{"compound": "hexagonal SSe₃V₂", "space_group": "No. 187", "method": "r²SCAN+rVV10", "modulus of rigidity (G) [GPa]": 25.1, "Young modulus [GPa]": 63.4, "transverse contraction ratio": 0.26, "density ρ [g/cc]": 5.17, "K [GPa]": 34.9, "elastic anisotropy (universal index)": 4.7}